Q: What does HSE06 with spin–orbit coupling give for Sn3S4 [R-3m]?
A: The n_i at 300 K is 8.3e+20 cm⁻³, the n_i at 600 K is 9.3e+20 cm⁻³ and the n_i at 900 K is 1.1e+21 cm⁻³.